Q: What does SOGGA give for PbCdSe2 (I-42d, No. 122)?
A: The lowest q = 0 optical phonon frequency ν_opt (minus sign if imaginary) is 24.46 1/cm.

Task: estimate the SevenNet-l3i5 (machine-learned potential) result for Sc4As3Se (Pm-3m).
Answer: lowest q = 0 optical phonon frequency ν_opt (minus sign if imaginary) 82.22 1/cm

Task: estimate the DFT-PBEsol result for Y5Ge (C2/m, No. 12).
Answer: lowest q = 0 optical phonon frequency ν_opt (minus sign if imaginary) 36.23 1/cm

Q: What does MACE-MPA-0 (machine-learned potential) give for RuRhAl (Cmcm, No. 63) (lattice fixed to that of RuCoAl)?
A: The lowest q = 0 optical phonon frequency ν_opt (minus sign if imaginary) is -124.5 1/cm.